Calculated properties

Pd3CoSi4 (Pm), point defect Ga_Si (site 4 of 4), 1 of 16 replaced / GGA-PBEsol / D(E) averaged from about 0.4 eV below to about 0.4 eV above EF 0.246 states/eV per atom
IrRuYSi2 (I-4m2), point defect Pd_Ru, 20% Pd doping / HISS / D(E) averaged from about 0.4 eV below to about 0.4 eV above EF 0.238 states/eV per atom
PdV2 (P4/nmm) / revTPSS / D(E) averaged from about 0.4 eV below to about 0.4 eV above EF 0.930 states/eV per atom
GaAl11Cu6Ir6 (P1), middle pair / r2SCAN+D3(BJ)-ATM / D(E) averaged from about 0.4 eV below to about 0.4 eV above EF 0.086 states/eV per atom